First-principles data

V3MoO6 in R3 / r²SCAN+U, with HSE06's ε∞ / highest optical phonon frequency for q → 0 including the nonanalytic term: 697 1/cm / largest principal refractive index: 2.65